1. hexagonal-diamond germanium in P6₃/mmc, +1.6% equibiaxial strain in (0001): DFT-LDA calculated electronic band gap 0.0 eV
2. Ca2Al2Ge3 in C2/m: r2SCAN meta-GGA R at λ = 450 nm 47 %, R at λ = 550 nm 42 %, R at λ = 633 nm 40 %, R at λ = 650 nm 40 %
3. NbBr₂F₂ in Immm: r2SCAN+rVV10 shifted to the HSE06 gap E_onset (direct absorption, α = 1/μm) 3.46 eV, calculated absorption onset relative to the band gap 0.60 eV, E_onset (direct absorption, α = 10/μm) 3.64 eV, direct-transition absorption coefficient α(589 nm) 0.00 per μm, theoretical maximum power conversion efficiency of a 0.5 μm thick solar cell from direct absorption 2.0 %
4. Hf-Zn-In compound Hf₅ZnIn₃ in P6₃/mcm: r2SCAN meta-GGA total DOS at the Fermi energy calculated with SOC 0.61 per eV per atom